Crystal  Space group  Theory  Result
Hg2Ga2Se3Te  P3m1  PBE+D3(BJ)  volume of the unit cell 203.6 Å³; number of formula units Z 1
monoclinic Y₅Ru  C2/m, No. 12  r²SCAN  volume of the unit cell (12 atoms) 347.2 Å³; volume per atom 28.93 Å³
tetragonal Li₆WN₄  P4₂/nmc, No. 137  HSE06+D3  volume of the unit cell (22 atoms) 202.2 Å³
hexagonal IrCo₅  P6̄2m, No. 189  PBEsol  volume of the unit cell (Z = 1) 66.20 Å³